Computed values

Compound & Space group & System & Functional & Remark & Result \\
\hline
orthorhombic Ba$_2$RhPdSn$_4$ & Amm2 & - & AM05 & doubtful: the k-mesh, or the interpolation on it, may be too coarse & electronic DOS in a window of about ±0.2 eV centered on the Fermi energy 0.461 states/eV per atom \\
rhombohedral CdAl$_4$N$_4$Te & R3m & - & DFT (r2SCAN) & - & lowest zone-center optical phonon frequency (negative if imaginary) 31.59 cm-1 \\
tetragonal CdIn$_2$SiAs$_4$ & I$\bar{4}$2m & - & r2SCAN+rVV10 & - & shear modulus G 31.1 GPa; Young's modulus 80.5 GPa; Poisson coefficient 0.29; D$_{calc}$ 5.38 g/cm³; bulk modulus 64.9 GPa; elastic anisotropy index Aᵁ 0.71 \\
Ba2VO4 & P21/c & (001) surface, ending in Ba over O & r2SCAN+U & The ionisation energy lies outside the usual range, so it may be wrong & position of filled surface states above the valence band edge 0.10 eV; directionally averaged tensile surface stress 0.6 N/m \\
amorphous Hf69Al26Si5 oxynitride with 30% N & - & - & DFT (r2SCAN) & a learned potential made the glass & static k value 17.531 \\
La2IrPdZn & P4/nmm & - & DFT (r2SCAN) & - & EFG tensor eigenvalue V$_{zz}$ for Pd -5.63 ×10²¹ V/m²; (V$_{xx}$ − V$_{yy}$)/V$_{zz}$ at the Pd site 0.00; absolute value of the nuclear quadrupole coupling constant of palladium 89.9 MHz; highest nuclear quadrupole resonance frequency of palladium 27.0 MHz; EFG tensor eigenvalue V$_{zz}$ for Zn -1.16 ×10²¹ V/m²; (V$_{xx}$ − V$_{yy}$)/V$_{zz}$ at the Zn site 0.00 \\
In4Al3GaO12 & P-1 & - & DFT (r2SCAN) & doubtful & reciprocal of the direction-averaged inverse hole effective mass 2.689 m_0 \\
KBe2B2O4(BO3) & Pmn21 & - & r2SCAN shifted to the HSE06 gap & - & static refractive index n(0) 1.53; electronic dielectric constant 2.35; index of refraction n for 589 nm light 1.54; Δn (long-wavelength limit) 0.034; birefringence (λ = 589 nm) 0.035; Abbe value 81 \\